r2SCAN+rVV10 run on trigonal BiSbTe2 (P3m1, trigonal) finished: modulus of elasticity in shear = 16.0 GPa, Young's modulus of elasticity = 40.5 GPa, Poisson's ratio ν = 0.27, ρ_calc = 7.08 g/cm^3, inverse volume compressibility = 27.8 GPa, universal anisotropic index = 0.29
r2SCAN run on monoclinic Ba3Si2Zn (P21/c, monoclinic) finished: modulus of elasticity in shear = 9.5 GPa, Young's modulus of elasticity = 25.4 GPa, Poisson's ratio ν = 0.34, ρ_calc = 3.92 g/cm^3, inverse volume compressibility = 25.8 GPa, universal anisotropic index = 1.1
r2SCAN+rVV10 run on orthorhombic CuSe3ThTl (Cmcm, orthorhombic) finished: modulus of elasticity in shear = 16.2 GPa, Young's modulus of elasticity = 42.5 GPa, Poisson's ratio ν = 0.31, ρ_calc = 7.57 g/cm^3, inverse volume compressibility = 35.4 GPa, universal anisotropic index = 5.2
r2SCAN+rVV10 run on SrLa2InN (P4/mmm) finished: modulus of elasticity in shear = 41.6 GPa, Young's modulus of elasticity = 102 GPa, Poisson's ratio ν = 0.23, ρ_calc = 6.00 g/cm^3, inverse volume compressibility = 61.8 GPa, universal anisotropic index = 0.05
PBEsol run on tetragonal PtW (P4/mmm, tetragonal) finished: modulus of elasticity in shear = 165 GPa, Young's modulus of elasticity = 423 GPa
r2SCAN run on tetragonal Ag2Pd5V (I4/mmm, tetragonal) finished: modulus of elasticity in shear = 57.1 GPa, Young's modulus of elasticity = 153 GPa, Poisson's ratio ν = 0.34, ρ_calc = 10.8 g/cm^3, inverse volume compressibility = 157 GPa, universal anisotropic index = 0.92
r2SCAN+rVV10 run on orthorhombic Sb2SiSr5 (Pnma, orthorhombic) finished: modulus of elasticity in shear = 21.2 GPa, Young's modulus of elasticity = 51.7 GPa, Poisson's ratio ν = 0.22, ρ_calc = 4.15 g/cm^3, inverse volume compressibility = 28.9 GPa, universal anisotropic index = 0.44
r2SCAN run on orthorhombic Cu3Y (Cmcm, orthorhombic) finished: modulus of elasticity in shear = 34 GPa, Young's modulus of elasticity = 92 GPa
r2SCAN+rVV10 run on La8SnBi5 (I-4) finished: modulus of elasticity in shear = 27.6 GPa, Young's modulus of elasticity = 70.5 GPa, Poisson's ratio ν = 0.28, ρ_calc = 7.91 g/cm^3, inverse volume compressibility = 53.2 GPa, universal anisotropic index = 0.33
r2SCAN run on tetragonal Al2CoRh (P4/mmm, tetragonal) finished: modulus of elasticity in shear = 125 GPa, Young's modulus of elasticity = 310 GPa, Poisson's ratio ν = 0.24, ρ_calc = 7.27 g/cm^3, inverse volume compressibility = 199 GPa, universal anisotropic index = 0.09
r2SCAN+U run on hexagonal AlCuO2 (P63/mmc, hexagonal) finished: modulus of elasticity in shear = 84 GPa, Young's modulus of elasticity = 218 GPa
r2SCAN+rVV10 run on cubic La3SbTe3 (P213, cubic) finished: modulus of elasticity in shear = 33 GPa, Young's modulus of elasticity = 82 GPa
r2SCAN run on La3(TeO6)(BO3) (P63) finished: modulus of elasticity in shear = 48.1 GPa, Young's modulus of elasticity = 126 GPa, Poisson's ratio ν = 0.31, ρ_calc = 5.91 g/cm^3, inverse volume compressibility = 112 GPa, universal anisotropic index = 0.06
r2SCAN run on monoclinic LaN3Ni (C2/m, monoclinic) finished: modulus of elasticity in shear = 21.9 GPa, Young's modulus of elasticity = 59.5 GPa, Poisson's ratio ν = 0.36, ρ_calc = 4.98 g/cm^3, inverse volume compressibility = 66.9 GPa, universal anisotropic index = 1.9
r2SCAN+rVV10 run on HfGeS4 (Cmc21) finished: modulus of elasticity in shear = 23.6 GPa, Young's modulus of elasticity = 57.3 GPa, Poisson's ratio ν = 0.21, ρ_calc = 4.86 g/cm^3, inverse volume compressibility = 27.8 GPa, universal anisotropic index = 1.9
r2SCAN run on Zr2Al4C5 (R-3m) finished: modulus of elasticity in shear = 138 GPa, Young's modulus of elasticity = 334 GPa, Poisson's ratio ν = 0.21, ρ_calc = 4.40 g/cm^3, inverse volume compressibility = 193 GPa, universal anisotropic index = 0.05
r2SCAN run on CuCd2Se2I (P3m1) finished: modulus of elasticity in shear = 14 GPa, Young's modulus of elasticity = 39 GPa
r2SCAN run on monoclinic LiO8W2Y (P2/c, monoclinic) finished: modulus of elasticity in shear = 38 GPa, Young's modulus of elasticity = 100 GPa
r2SCAN run on monoclinic AlFePt3 (C2/c, monoclinic) finished: modulus of elasticity in shear = 71.4 GPa, Young's modulus of elasticity = 193 GPa, Poisson's ratio ν = 0.35, ρ_calc = 15.3 g/cm^3, inverse volume compressibility = 215 GPa, universal anisotropic index = 1.1
r2SCAN run on orthorhombic HfPTa2 (Cmcm, orthorhombic) finished: modulus of elasticity in shear = 108 GPa, Young's modulus of elasticity = 275 GPa, Poisson's ratio ν = 0.27, ρ_calc = 13.8 g/cm^3, inverse volume compressibility = 198 GPa, universal anisotropic index = 0.13
r2SCAN run on cubic CuIr7 (Fm-3m, cubic) finished: modulus of elasticity in shear = 176 GPa, Young's modulus of elasticity = 451 GPa
r2SCAN run on tetragonal Ca3HfRh4 (P4/mmm, tetragonal) finished: modulus of elasticity in shear = 41.0 GPa, Young's modulus of elasticity = 107 GPa, Poisson's ratio ν = 0.31, ρ_calc = 7.79 g/cm^3, inverse volume compressibility = 93.5 GPa, universal anisotropic index = 0.10
r2SCAN run on orthorhombic Ga8Mg3Sr3 (Immm, orthorhombic) finished: modulus of elasticity in shear = 37.4 GPa, Young's modulus of elasticity = 89.8 GPa, Poisson's ratio ν = 0.20, ρ_calc = 4.80 g/cm^3, inverse volume compressibility = 49.7 GPa, universal anisotropic index = 0.35
r2SCAN run on Ca3Au4In2 (C2/m) finished: modulus of elasticity in shear = 17.3 GPa, Young's modulus of elasticity = 47.4 GPa, Poisson's ratio ν = 0.37, ρ_calc = 8.82 g/cm^3, inverse volume compressibility = 52.9 GPa, universal anisotropic index = 2.1